Crystal	Symmetry	Theory	Result
RhSnF7	C2221	r2SCAN	unit cell volume 450.4 Å³; number of formula units Z 4
Rb5K5Cd3O8	Cm	r2SCAN	cell volume (Z = 2) 873.2 Å³; volume per atom 20.79 Å³
Ba3Zr2PbO9	P-3m1, #164	MACE-MPA-0 (machine-learned potential)	volume of the conventional unit cell 236.2 Å³; number of formula units Z 1; volume per atom 15.74 Å³
SrMgIrGa	R3m, #160	r2SCAN	unit cell volume (hexagonal axes, Z = 3) 283.8 Å³